1. Ca5Au10Cd2 (space group Cmce, No. 64): r2SCAN E_hull 0.0 meV atom⁻¹, cohesive energy per atom 3.46 eV atom⁻¹, DOS at the Fermi level 0.23 per eV per atom, unenhanced Sommerfeld coefficient γ 9.4 mJ/(mol K²), D_calc 10.97 g/cc, ΔEf with SOC -0.702 eV atom⁻¹
2. Mg3PdPt2In3 (space group P-62m, No. 189): r2SCAN E_hull 51 meV atom⁻¹, cohesive energy per atom 3.70 eV atom⁻¹, DOS at the Fermi level 0.31 per eV per atom, unenhanced Sommerfeld coefficient γ 6.48 mJ/(mol K²), D_calc 9.03 g/cc, ΔEf with SOC -0.592 eV atom⁻¹
3. MgNi3Si2 (space group P6_3/mmc, No. 194): r2SCAN E_hull 24 meV atom⁻¹, cohesive energy per atom 4.64 eV atom⁻¹, DOS at the Fermi level 0.40 per eV per atom, unenhanced Sommerfeld coefficient γ 5.70 mJ/(mol K²), D_calc 5.80 g/cc
4. Sc3Ni8Zn (space group R3m, No. 160): r2SCAN E_hull 0.0 meV atom⁻¹, cohesive energy per atom 4.67 eV atom⁻¹, DOS at the Fermi level 0.64 per eV per atom, unenhanced Sommerfeld coefficient γ 18.2 mJ/(mol K²), D_calc 7.16 g/cc
5. RhInBi (space group F-43m, No. 216): r2SCAN E_hull 82 meV atom⁻¹, cohesive energy per atom 3.64 eV atom⁻¹, DOS at the Fermi level 0.41 per eV per atom, unenhanced Sommerfeld coefficient γ 2.91 mJ/(mol K²), D_calc 10.36 g/cc, ΔEf with SOC -0.230 eV atom⁻¹
6. MoFeRh2 (space group I4/mmm, No. 139): r2SCAN E_hull 62 meV atom⁻¹, cohesive energy per atom 5.45 eV atom⁻¹, DOS at the Fermi level 0.65 per eV per atom, unenhanced Sommerfeld coefficient γ 6.16 mJ/(mol K²), D_calc 10.77 g/cc
7. Ca3Ta3WN8 (space group R-3m, No. 166): r2SCAN E_hull 95 meV atom⁻¹, cohesive energy per atom 6.33 eV atom⁻¹, DOS at the Fermi level 0.39 per eV per atom, unenhanced Sommerfeld coefficient γ 13.8 mJ/(mol K²), D_calc 8.51 g/cc, ΔEf with SOC -1.225 eV atom⁻¹
8. Ta2Nb3Mo4 (space group P-3m1, No. 164): r2SCAN E_hull 0.0 meV atom⁻¹, cohesive energy per atom 6.57 eV atom⁻¹, DOS at the Fermi level 0.63 per eV per atom, unenhanced Sommerfeld coefficient γ 13.32 mJ/(mol K²), D_calc 11.26 g/cc, ΔEf with SOC -0.158 eV atom⁻¹
9. BaSrNiGa (space group R3m, No. 160): r2SCAN+rVV10 E_hull 61 meV atom⁻¹, cohesive energy per atom 3.27 eV atom⁻¹, DOS at the Fermi level 1.17 per eV per atom, unenhanced Sommerfeld coefficient γ 11.04 mJ/(mol K²), D_calc 4.39 g/cc
10. ordered W0.5Mo0.5Cr (space group P4/mmm, No. 123): r2SCAN E_hull 168 meV atom⁻¹, cohesive energy per atom 4.98 eV atom⁻¹, DOS at the Fermi level 0.46 per eV per atom, unenhanced Sommerfeld coefficient γ 2.16 mJ/(mol K²), D_calc 11.69 g/cc, ΔEf with SOC 0.167 eV atom⁻¹
11. Ag4In (space group Fdd2, No. 43): r2SCAN E_hull 17 meV atom⁻¹, cohesive energy per atom 2.80 eV atom⁻¹, DOS at the Fermi level 0.25 per eV per atom, unenhanced Sommerfeld coefficient γ 2.90 mJ/(mol K²), D_calc 9.95 g/cc
12. Ba2Ca2BiSbN (space group I4mm, No. 107): r2SCAN+rVV10 E_hull 64 meV atom⁻¹, cohesive energy per atom 3.89 eV atom⁻¹, DOS at the Fermi level 0.49 per eV per atom, unenhanced Sommerfeld coefficient γ 7.98 mJ/(mol K²), D_calc 5.33 g/cc, ΔEf with SOC -1.190 eV atom⁻¹
13. Ca2YPt (space group Amm2, No. 38): r2SCAN E_hull 75 meV atom⁻¹, cohesive energy per atom 4.11 eV atom⁻¹, DOS at the Fermi level 0.64 per eV per atom, unenhanced Sommerfeld coefficient γ 6.00 mJ/(mol K²), D_calc 4.68 g/cc, ΔEf with SOC -0.602 eV atom⁻¹
14. Mn2CuAl3 (space group P4/mmm, No. 123): r2SCAN E_hull 2 meV atom⁻¹, cohesive energy per atom 3.82 eV atom⁻¹, DOS at the Fermi level 0.36 per eV per atom, unenhanced Sommerfeld coefficient γ 5.04 mJ/(mol K²), D_calc 5.21 g/cc
15. ordered Y3In0.5Al0.5 (space group P4/mmm, No. 123): r2SCAN E_hull 54 meV atom⁻¹, cohesive energy per atom 4.10 eV atom⁻¹, DOS at the Fermi level 0.72 per eV per atom, unenhanced Sommerfeld coefficient γ 6.76 mJ/(mol K²), D_calc 4.96 g/cc
16. La3NiAl2O9 (space group P-3m1): r2SCAN+U E_hull 43 meV atom⁻¹, DOS at the Fermi level 0.11 per eV per atom, unenhanced Sommerfeld coefficient γ 3.9 mJ/(mol K²), D_calc 6.76 g/cc